According to PET-OMAD, anharmonic (SCPH), at 300 K, on a structure that the potential relaxed and DFT didn't, WMoB (Fmmm) (temperature: 300) has a volume at 300 K by SCPH in a learned potential of 12.14 Å³ per atom and a vibrational entropy at 300 K by SCPH in a learned potential of 72.9 J/(mol K).